Calculated properties

| Formula | Space group | System | Functional | Remark | Result |
|---|---|---|---|---|---|
| Sr6Y2Ga4O15 | C2 | holes | HSE06+SOC | The holes are so heavy that they may hop rather than move in bands, which the calculation assumes | highest power factor over relaxation time (300 K) 5.6 ×10¹⁰ W/(m K² s) |
| La5Ni2Au | I4/mcm | - | r²SCAN | - | calculated band gap 0.00 eV |
| Fe0.56Co0.2B0.16Si0.08 glass | - | - | r²SCAN | a learned potential made the glass | density 7.33 g/cm³ |
| SrBi2O4 | I41 | - | r²SCAN | - | elastic constant (C16) -6.0 GPa |
| LiTl3F4 | Pmn21 | - | r²SCAN | - | energy above hull 46 meV/atom; cohesive energy 3.58 eV/atom; density 7.47 g/cm³; formation energy with spin-orbit coupling -2.094 eV/atom |
| CsTlCu2I4 | I222 | - | GGA-PBEsol | - | mean electron effective mass 1.86 m_e |
| BaPdAuSb2 | P21/m | - | r2SCAN+rVV10 | - | field gradient Vzz (Ba) 1.62 ×10²¹ V/m²; field gradient's asymmetry (Ba) 0.32; quadrupole coupling size (Ba) 9.27 MHz; highest NQR line (Ba) 4.71 MHz; field gradient Vzz (Pd) -2.26 ×10²¹ V/m²; field gradient's asymmetry (Pd) 0.06 |
| In6Se7 | P21/m | at T = 300 K | r2SCAN+rVV10 | - | lattice thermal conductivity within one 100 nm grain (a) 0.45 W/(m K); lattice thermal conductivity within one 100 nm grain (b) 0.79 W/(m K); lattice thermal conductivity within one 100 nm grain (c) 0.35 W/(m K) |
| PdSb0.5Te0.5 | P63/mmc | random substitutional alloy | r²SCAN | - | formation energy -0.39 eV/atom |
| KLaSrF6 | P3 | - | GGA-PBEsol | - | bulk modulus 61 GPa |
| Na2CuGaF6 | C2/m | - | PBEsol+D3(BJ) | - | lowest optical phonon at the zone centre (negative if imaginary) -25.54 cm⁻¹; mean electronic relative permittivity 2.223; long-wavelength refractive index (mean over directions) 1.491 |
| NaMgAsO4 | Pnma | - | r²SCAN | - | calculated least direct gap 4.43 eV |
| LaRhAsO | P4/nmm | - | GGA-PBEsol | - | lowest optical phonon at the zone centre (negative if imaginary) 66.67 cm⁻¹; resistivity from phonons at 300 K (in the basal plane) 39.40 μΩ cm; resistivity from phonons at 300 K (along c) 5228 μΩ cm; electron-phonon coupling constant λ 0.466; electrons' mean free path at 300 K 3.778 nm |
| CaIrGaSn | Cmc21 | 0.5 GPa | HSE12s+SOC | - | density of states within about 0.2 eV of the Fermi level 0.384 states/eV per atom |
| NaBS2O8 | P2/c | - | r²SCAN | - | electron mass (at 6° from the normal to the ab plane) 0.58 m_e; electron mass (along b) 0.60 m_e; electron mass (at 6° from a) 0.62 m_e |
| ordered Li3As0.5Sb0.5 | P-6m2 | - | LDA | - | mean electron effective mass 0.27 m_e |
| ScZn3InO6 | R3m | Al substituting for Zn (site 3 of 3), 1 in 9 | GGA-PBEsol | - | substitution energy -2.74 eV |
| LaLuS2 | R-3m | - | GGA-PBEsol | - | lowest optical phonon at the zone centre (negative if imaginary) 99.33 cm⁻¹; resistivity from phonons at 300 K (in the basal plane) 14.38 μΩ cm; resistivity from phonons at 300 K (along c) 15.08 μΩ cm; electron-phonon coupling constant λ 0.327; electrons' mean free path at 300 K 9.355 nm |
| K2VCl4 | I4/mmm | - | HSE06 | - | calculated band gap 4.00 eV |
| Sr2Sb2S5 | Pca21 | - | r2SCAN+rVV10 | - | volume 26.8 Å³/atom |
| TaTiCo2 | P4/mmm | - | PBEsol+DMFT | - | largest lasting moment of a d shell in the paramagnet 0.477 μB; largest instantaneous moment of a d shell 1.615 μB; mass enhancement of the quasiparticles 1.637 |
| W2V2S5Te3 | P3m1 | on the lattice of W2Mo2S5Te3 | HLE17 | - | density of states within about 0.4 eV of the Fermi level 0.270 states/eV per atom; spin polarisation near the Fermi level 44.37 %; largest spin moment on one atom 1.888 μB |
| TiCr2In | P42/mmc | - | r²SCAN | - | density 6.48 g/cm³; energy above competing phases 185 meV/atom; cohesive energy 3.46 eV/atom; states at Fermi level 0.64 per eV per atom |
| ZnMnSi2O6 | C2/c | - | r2SCAN+U and HSE06 | - | highest polar longitudinal frequency 1118 cm-1 |
| 4H-SiC | P63mc | O on C's site, site 2b at 1/3 2/3 0.44, in the growth that favours it most | r2SCAN with HSE06 band edges | further charges may be stable | formation energy with Fermi level at valence band top (charge +2) -0.58 eV; formation energy with Fermi level at valence band top (charge +1) 1.58 eV; formation energy with Fermi level at valence band top (charge 0) 4.23 eV |
| Au4Zn2Al | I4/mmm | - | GGA-PBEsol | - | volume 16.7 Å³/atom |
| α-magnesium sulfate | - | Mg vacancy defect (Vac_Mg), at the chemical potential limit most favorable to the defect | r2SCAN with HSE06 band edges | further charges may be stable | formation energy with Fermi level in mid gap -0.58 eV |
| Pd4PtAg4 | I4/mmm | +1% uniaxial strain parallel to [001] | PET-OMat-S (machine-learned potential) | - | lowest optical phonon at the zone centre (negative if imaginary) 94.30 cm⁻¹ |
| YGeS | P4/nmm | - | HSE06 | - | calculated band gap 0.00 eV |
| NiRh2Sn6 | P21/c | - | r²SCAN | - | mean Bader charge (Ni) -0.48 e; mean Bader charge (Rh) -0.81 e; mean Bader charge (Sn) 0.35 e |
| Hf2PTe | P63/mmc | - | r²SCAN | - | bulk modulus 113 GPa |
| Na3CaB5O10 | P-1 | - | r²SCAN | - | elastic constant (C44) 25.6 GPa; elastic constant (C55) 28.7 GPa; elastic constant (C66) 19.6 GPa; elastic constant (C14) 10.5 GPa; elastic constant (C15) 12.8 GPa; elastic constant (C16) -0.9 GPa |